Computed values

Crystal, Symmetry, Theory, Calculated lowest direct band-gap energy E_dir [eV]
Cd2TeCl2, P-3m1, HSE06+D3(BJ), 1.283
cubic LiTiRhSn, F-43m, TASK, 1.780